HgAlGaS₄ [P2]
functional: DFT-PBEsol
remark: doubtful
reciprocal of the direction-averaged inverse hole effective mass: 0.445 m₀